Formula & Space group & Case & Theory & Remark & Result \\
\hline
RbZnI3 & C2/m & - & PBEsol & - & frequency of the lowest Γ-point optical mode (negative values denote imaginary frequencies) 19.39 cm⁻¹ \\
Cs2ScAgBr6 & Fm-3m & - & DD-r2SCANH & - & calculated bandgap energy 5.38 eV \\
BiSiTe3 & R-3 & I on Te's site, in the growth that favours it most & r2SCAN+rVV10 with HSE06 band edges & - & formation energy with the Fermi level at midgap 1.16 eV \\
Cu2Ta3NbO11 & Cc & - & r2SCAN & - & calculated bandgap energy 1.37 eV \\
triclinic NaKB12H12 & P1 & - & HSE06 & - & calculated bandgap energy 6.48 eV \\
hexagonal RhTaP & P-62m & - & r2SCAN & - & intraband plasma frequency 2.23 eV; root-mean-square Fermi velocity 2.73 ×10⁵ m/s; ρλ 30.5 ×10⁻¹⁶ Ω m²; ħω_p,min 1.98 eV; max. plasma freq. 2.65 eV; ρλ product along the best axis 23.1 ×10⁻¹⁶ Ω m² \\
ScMgSn2 & I4/mmm & - & r2SCAN & - & V_zz(Sc) -1.09 ×10²¹ V/m²; η of the EFG at Sc 0.00; absolute value of the nuclear quadrupole coupling constant of scandium 5.81 MHz; highest zero-field quadrupole resonance frequency of the Sc nuclei 1.24 MHz; V_zz(Mg) 0.98 ×10²¹ V/m²; η of the EFG at Mg 0.00 \\
monoclinic HfO2 & - & P_O center, Wyck. 4e, frac. coords 0.43 0.17 0.66, defect's lowest-energy growth limit & r2SCAN with HSE06 band edges & further charges may be stable & formation energy with the Fermi level at midgap 3.71 eV \\
trigonal Ga2MnNb3C2 & P3m1 & - & r2SCAN & - & intraband plasma frequency 3.30 eV; root-mean-square Fermi velocity 3.93 ×10⁵ m/s; ρλ 20.6 ×10⁻¹⁶ Ω m²; ħω_p,min 2.01 eV; max. plasma freq. 3.78 eV; ρλ product along the best axis 16.6 ×10⁻¹⁶ Ω m² \\
non-crystalline TiO2-Ga2O3-GeO2-SiO2 (molar ratio 35.1:17:24.6:23.4) & - & - & r2SCAN+rVV10 & a learned potential made the glass & harmonic heat capacity at 500 K 0.712 J/g·K; harmonic heat capacity at 600 K 0.745 J/g·K \\
SnO2(101) on SnWO4(010) & - & - & r2SCAN+rVV10 & - & work of separation 0.899 J m⁻²; smallest cross-interface atomic separation 2.01 Å \\
tetragonal Ru2YGeP & I4mm & - & r2SCAN & - & mean Y Bader volume 14.9 Å^3; mean Ru Bader volume 17.7 Å^3; mean Ge Bader volume 16.4 Å^3; mean P Bader volume 16.1 Å^3 \\
monoclinic Y2CeCs2S6 & C2/m & - & r2SCAN+SOC & - & SOC-corrected r2SCAN band gap 1.41 eV \\
tetragonal Ba10Sb4O3 & I4/mmm & - & r2SCAN+rVV10 & - & bulk modulus 42 GPa \\
tetragonal AuPt2Hf & I4/mmm & under biaxial strain of +0.5% in the (001) plane & PET-MAD-S 1.6 (machine-learned potential) & - & frequency of the lowest Γ-point optical mode (negative values denote imaginary frequencies) 109.2 cm⁻¹ \\
tetragonal Sn3La6O2 & I4/mmm & - & r2SCAN & - & real relative permittivity (n² − k²) at 633 nm 3.5; ε_2 at 633 nm 12 \\